Calculated properties

Formula, Symmetry, System, Functional, Remark, Result
V6Mn5Co, Immm, -, r2SCAN meta-GGA, -, distance between the nearest vanadium and manganese atoms 2.52 Å; distance between the nearest vanadium and cobalt atoms 2.54 Å
Ba2GeSi3O10, P21, -, r2SCAN shifted to the HSE06 gap, -, long-wavelength refractive index 1.63; high-frequency dielectric constant ε_∞ 2.64; 589 nm refractive index 1.64; double refraction at long wavelengths 0.032; birefringence value (Δn) at λ = 589 nm 0.033; ν_d 65
Au (111) deposited on SrHfO3 (001), -, -, r2SCAN+rVV10 with HSE06 band edges, -, electron barrier height 2.82 eV
TiAu6, C2/m, -, r2SCAN meta-GGA, -, formation energy -0.2 eV per atom
TiTaCrRu, P4mm, -, r2SCAN meta-GGA, -, total magnetic moment per atom 0.2 μ_B/atom
CaMg3O4, Pmmm, "neutral O interstitial, 32-atom cell", DSH, -, calculated maximum gap around the Fermi energy 7.832 eV; calculated E_gap (HOMO-LUMO) 7.832 eV
K2TaF7, Pnma, -, r2SCAN meta-GGA, -, avg. Bader vol. (K) 19.2 Å3; avg. Bader vol. (Ta) 8.6 Å3; avg. Bader vol. (F) 15.3 Å3
BiCuOSe (bismuth copper selenium oxide), P4/nmm, "(1 0 2)-oriented surface, CuO-terminated, with Se beneath, from the bulk band edges", HSE06 hybrid DFT, -, E_vac − E_VBM 5.0 eV
Ba2Ag2Se3, C2/m, -, HSE06 hybrid DFT, -, calculated energy band gap 2.0 eV
GaNb3(PO4)6, R3, -, r2SCAN meta-GGA, -, in-plane electron effective mass m*_ab 6.6 m₀; electron effective mass along [001] 6.6 m₀
Zr5TaSi4, P4/m, -, r2SCAN meta-GGA, -, interband contribution to ε_2 at 3 eV 14; interband contribution to ε_2 at 5 eV 11
2H-molybdenum(IV) telluride, -, "Mo vacancy (VMo), in the growth that favours it most", r2SCAN+rVV10 with HSE06 band edges, -, midgap formation energy 2.93 eV
In0.125Al0.1875Ga0.6875N/AlxGa1−xN (x = 0.125) heterojunction (substrate: GaN(0001)), -, -, HSE06 + spin-orbit coupling, -, conduction band offset (Al0.125Ga0.875N relative to In0.125Al0.1875Ga0.6875N) 0.302 eV; calculated bandgap of In0.125Al0.1875Ga0.6875N 2.942 eV; calculated bandgap of Al0.125Ga0.875N 3.466 eV
Ru2CoAl4, R-3m, "+2% uniaxial strain along [11-20], other dimensions held", DFT (PBEsol), -, softest optical mode frequency at q = 0 (negative if unstable) 94.90 cm^-1
"NaH (100)/SnO2 (110) stack, lattice match 2", -, -, r2SCAN+rVV10, -, work of separation 1.41 J/m^2; shortest film–substrate distance 1.86 Å; interfacial dipole energy -2.06 eV
GaAtCl, C2/m, -, r2SCAN+rVV10, -, distance between the nearest gallium and chlorine atoms 2.17 Å; distance between the nearest gallium and astatine atoms 2.77 Å
Ca3Ga2As2S2, P6_3/mmc, -, r2SCAN meta-GGA, -, G 45 GPa; tensile modulus 108 GPa
Mg4Pd2InGa, P-6m2, -, r2SCAN meta-GGA, -, G 34.5 GPa; tensile modulus 90.1 GPa; transverse contraction ratio 0.31; ρ_calc 5.42 g cm⁻³; bulk modulus (K) 75.4 GPa; universal anisotropy 0.22
ZnAl4As4Se, R3m, -, r2SCAN + spin-orbit coupling, -, intrinsic S at 900 K -502 μV K⁻¹
TlCuPuSe3, Cmcm, -, r2SCAN+rVV10, -, electron effective mass along a 4.7 m₀; electron effective mass along [001] 6.9 m₀; m_e* along b 35 m₀
LaCuZnP2, P3m1, hole-type charge carriers, r2SCAN + spin-orbit coupling, "The undoped crystal's own electrons and holes change the coefficient by 10 μV/K or more up to 10¹⁸ per cm³ at 300 K, up to 10¹⁹ at 600 K and up to 10²⁰ at 900 K, and the second set's often at heavier doping and lower temperature too. Those values, of which some even have their sign reversed, hang on the gap, and on giving electrons and holes the same relaxation time. r2SCAN usually makes a gap too narrow. HSE06 gives these bands a gap of 0.48 eV", thermopower S with 1e+18 carriers/cm³ at 300 K 424 μV K⁻¹; thermopower S with 1e+19 carriers/cm³ at 300 K 263 μV K⁻¹; thermopower S with 1e+20 carriers/cm³ at 300 K 101 μV K⁻¹; thermopower S with 1e+21 carriers/cm³ at 300 K 42 μV K⁻¹
MnIrPt6, C2/m, -, r2SCAN meta-GGA, -, occupation n_3d per Mn atom 5.5; Mn 3d-band center vs. E_F (occupied states) -2.96 eV; occupation n_5d per Ir atom 7.9; Ir 5d-band center vs. E_F (occupied states) -3.16 eV; occupation n_5d per Pt atom 9.0; Pt 5d-band center vs. E_F (occupied states) -3.57 eV
(1 1 0)-oriented In2GeS surface, I-42d, -, r2SCAN meta-GGA, -, E_surf 0.5 J/m^2
In2SeS2, I4_1md, hole-type charge carriers, r2SCAN + spin-orbit coupling, -, thermopower S with 1e+18 carriers/cm³ at 600 K 764 μV K⁻¹; thermopower S with 1e+19 carriers/cm³ at 600 K 566 μV K⁻¹; thermopower S with 1e+20 carriers/cm³ at 600 K 369 μV K⁻¹; thermopower S with 1e+21 carriers/cm³ at 600 K 182 μV K⁻¹